DFT results

* cubic barium titanate: HSE06 theoretical minimum vertical gap between the valence and conduction bands 3.33 eV, density 6.16 g/cm³, energy relative to competing phases 12 meV per atom; vs observed: band gap 3.41 eV (thermal gap from high-temperature equilibrium conductivity (above 600 C), conductivity minimum vs PO2), density 6.02 g/cm³ (cubic)
* SrCaCuTe₃ [No. 63]: r2SCAN+rVV10 product of resistivity and electron mean free path along the least favourable axis 92.2 ×10⁻¹⁶ Ω m²